Calculated properties

formula  symmetry  theory  result
SnP<sub>2</sub>  Pa-3, cubic  r2SCAN  volume of the conventional unit cell (Z = 4) 252.4 Å³
rock salt lead selenide  -  PBEsol  volume of the conventional unit cell 226.2 Å³; number of atoms in the cell 8